DFT results

r2SCAN+U run on potassium hypochromate (K3CrO4) (space group Fmm2) finished: pressure coefficient dω/dp of the highest optical phonon = 4.3 cm-1/GPa, mode Grüneisen parameter of the highest-frequency phonon = 0.18, lowest mode Grüneisen constant from 50 cm-1 upwards = 0.16, K_0 = 34 GPa
DFT-r2SCAN run on NiSc7Cl12 (space group R-3) finished: heat of formation = -2.09 eV per atom
DFT-PBEsol run on ScNbS4 (space group P2/c) (remark: without LO-TO splitting) finished: maximum zone-center phonon frequency (no LO-TO splitting) = 395 1/cm
r2SCAN+rVV10 run on Zr3O(10-11)/Cu3TaS4(100) junction finished: minimum atom–atom distance between film and substrate = 2.52 angstrom, interface dipole (ID) = -2.28 eV
DFT-HSE06 run on Fe5AlSi4 (space group P4/mmm) finished: computed electronic band gap = 0.00 eV
DFT-r2SCAN run on HfZrTiZn (space group P4mm) finished: Hf-site V_zz = -2.58 ×10²¹ V/m², EFG asymmetry parameter η at the Hf site = 0.00, Hf quadrupolar coupling constant C_Q (absolute value) = 210 MHz, highest NQR transition frequency for Hf = 45.1 MHz, Zr-site V_zz = -1.70 ×10²¹ V/m², EFG asymmetry parameter η at the Zr site = 0.00
EAM (force field) run on Pt6AgAu (space group P4/mmm), superlattice, 1/1 stacking finished: arithmetic mean of the Voigt and Reuss shear moduli = 54.57 GPa, VRH Young's modulus = 152.8 GPa, Poisson's ratio (Voigt–Reuss–Hill average) = 0.400, polycrystalline longitudinal elastic wave velocity v_l = 4.038 km/s, shear sound speed (polycrystalline) = 1.650 km/s, Debye temperature from elastic constants = 224.1 K
DFT-r2SCAN run on La4Cu2Au5 (space group P2/m) finished: unscreened Drude plasma frequency ħω_p = 3.53 eV, lowest principal unscreened plasma frequency = 3.20 eV, lowest plasmon frequency = 11.46 eV, Q_LSP (−ε′/ε″) at 633 nm = 0.61, solar absorptance α_s (opaque) = 38 %, fraction of daylight transmitted by a 10-nm-thick film = 41 %
DFT-r2SCAN run on Rb3BaZn2F9 (space group P-3m1) finished: mean atomic volume = 17.1 A^3/atom
DFT-r2SCAN run on Ca2ZnSi3(111) surface (space group Fmmm), ZnSi-terminated, with 2 Ca beneath finished: surface formation energy = 0.83 J/m²
DFT-HSE06 run on HgCd2S3 (space group Imm2) finished: computed minimum direct band gap = 1.48 eV, computed band gap with SOC = 1.47 eV
r2SCAN with HSE06 band edges run on Ba4Ga2O7 (space group P2_1/c), Ga interstitial finished: 0–0 transition energy for electron capture starting from charge state +2 = 2.78 eV, E_rel (e⁻ capture at q = +2) = 1.13 eV, mean phonon energy of the q → q − 1 electron-capture transition with q = +2 = 54 meV, classical barrier for nonradiative electron capture in the +2 charge state = 0.60 eV, vertical emission energy for radiative electron capture by the +2 state = 1.65 eV, emission FWHM at 300 K for electron capture in charge state +2 = 0.66 eV